Computed values

* ScCuSi2 in Cmcm: r2SCAN Vzz at the Sc nucleus -0.50 ×10²¹ V/m², asymmetry parameter η of the Sc EFG tensor 0.56, magnitude of the Sc quadrupole coupling constant 2.65 MHz, max. NQR freq. (Sc) 0.550 MHz, Vzz at the Cu nucleus -0.59 ×10²¹ V/m², asymmetry parameter η of the Cu EFG tensor 0.70